{"formula": "sodium manganese plutonium oxide (Na3Mn2PuO6)", "sg": "C2/m", "xc": "HSE06", "theoretical VBM–CBM gap [eV]": 1.92}